formula  space group  case  theory  DMFT-calculated electronic gap of the paramagnet [eV]  largest persistent on-site moment along one axis in the paramagnetic DMFT solution [μ_B]  largest equal-time local moment along one axis in DMFT [μ_B]
manganese iron arsenide (MnFeAs)  P6̄2m  double counting: fixed, bands: r2scan, kelvin: 600  r2SCAN+DMFT at 600 K with a fixed double counting, paramagnetic  0.0  3.40  3.59